DFT results

Compound  Symmetry  Functional  Result
Cu2CdTiSe4  I-42m, no. 121  r²SCAN+rVV10  unit cell volume 367.0 Å³; number of formula units Z 2; volume per atom 22.94 Å³
Co2Si  Pnma, no. 62  SevenNet-l3i5 (machine-learned potential)  unit cell volume (12 atoms) 127.9 Å³
4H-SnS2  P63mc  PBE+D3(BJ)  unit cell volume (6 atoms) 135.8 Å³
Mo2TiSiC4  P3m1, no. 156  optB86b-vdW  unit cell volume 97.56 Å³; number of formula units Z 1
RbNaPb2S3  Cc, no. 9  r²SCAN+rVV10  unit cell volume (Z = 4) 847.0 Å³
TiSn2O6  C2  MACE-MPA-0 (machine-learned potential)  unit cell volume 237.7 Å³; number of atoms in the cell 18
InAl3P3Sb  Pmm2, no. 25  r2SCAN meta-GGA  unit cell volume 190.2 Å³; number of formula units Z 1; volume per atom 23.78 Å³
InY2Al4N7  R3m, no. 160  r2SCAN meta-GGA  unit cell volume (hexagonal axes, Z = 3) 553.9 Å³